Formula; Symmetry; Case; Functional; Result
Mn4Co8Ga3Ge; R-3m; -; r2SCAN+DMFT at 600 K with a fixed double counting; "magnetic-ion contribution to the states at the poorer edge of the DMFT gap (0 if there is no gap or a wide band sets it) 0.00 %; DMFT average long-lived local moment per Mn atom 3.30 μ_B"
Li4Fe4GeAs3; P4mm; double counting: fixed, bands: r2scan, kelvin: 600; r2SCAN+DMFT at 600 K with a fixed double counting; magnetic-ion contribution to the states at the poorer edge of the DMFT gap (0 if there is no gap or a wide band sets it) 0.00 %
Mn3FeSi4; R3; -; PBEsol+DMFT at 600 K with a fixed double counting; "magnetic-ion contribution to the states at the poorer edge of the DMFT gap (0 if there is no gap or a wide band sets it) 0.00 %; DMFT average long-lived local moment per Mn atom 0.74 μ_B"
LaCo2Ni3; Pmma; double counting: fixed, bands: pbesol, kelvin: 600; PBEsol+DMFT at 600 K with a fixed double counting; magnetic-ion contribution to the states at the poorer edge of the DMFT gap (0 if there is no gap or a wide band sets it) 0.00 %
CaTiO2; R-3m; u: 6.5, double counting: following, bands: r2scan, kelvin: 600; r2SCAN+DMFT at 600 K with U = 6.5 eV; magnetic-ion contribution to the states at the poorer edge of the DMFT gap (0 if there is no gap or a wide band sets it) 86 %
Li3Fe4As4; P4mm; double counting: fixed, kelvin: 600; PBEsol+DMFT at 600 K with a fixed double counting; magnetic-ion contribution to the states at the poorer edge of the DMFT gap (0 if there is no gap or a wide band sets it) 0.00 %
CoNiSi; Pnma; double counting: fixed, bands: pbesol, kelvin: 600; PBEsol+DMFT at 600 K with a fixed double counting; magnetic-ion contribution to the states at the poorer edge of the DMFT gap (0 if there is no gap or a wide band sets it) 0.00 %
Mn7F16; R-3; double counting: fixed, bands: pbesol, kelvin: 600; PBEsol+DMFT at 600 K with a fixed double counting; magnetic-ion contribution to the states at the poorer edge of the DMFT gap (0 if there is no gap or a wide band sets it) 2 %
Ni2Pd3; R-3m; -; r2SCAN+DMFT at 600 K with a fixed double counting; magnetic-ion contribution to the states at the poorer edge of the DMFT gap (0 if there is no gap or a wide band sets it) 0.00 %
full-Heusler Co2MnGa; -; j: 0.61, double counting: fixed, bands: r2scan, kelvin: 600; r2SCAN+DMFT at 600 K with J = 0.61 eV and a fixed double counting; magnetic-ion contribution to the states at the poorer edge of the DMFT gap (0 if there is no gap or a wide band sets it) 0.00 %